Simulation summary

Compound, System, Method, Remark, Result
chlorine at an interfacial interstitial position in the NiGe(212)/Ge(001) contact, 1.55 x 10^14 cm^-2, r²SCAN, another sort of site lies lower; the Fermi level reaches a band edge; an idealized interface; this method failed its lab check, "barrier height for electrons (ΦB,n) 0.24 eV; Schottky barrier height for holes 0.12 eV"
CoAl (110)/Al2O3 (01−12) (corundum type), -, r2SCAN+rVV10 with HSE06 band edges, -, n-type Schottky barrier 3.92 eV
Al substituting for Si at the C54-TiSi2(311)/Si(111) interface, 1.3 x 10^14 cm^-2, r²SCAN, an idealized interface; this method failed its lab check, "barrier height for electrons (ΦB,n) 0.40 eV; Schottky barrier height for holes 0.38 eV"
orthorhombic PtSi (101) deposited on hexagonal Mg3BN3 (10-10), -, r2SCAN+rVV10 with HSE06 band edges, this method failed a lab check: a barrier's change between two metals on one substrate, n-type Schottky barrier 1.20 eV; p-type Schottky barrier 1.38 eV